Formula & Symmetry & Functional & Density of states at the Fermi energy [per eV per atom] \\
\hline
Sc6Ni5 & Immm & r²SCAN & 0.67 \\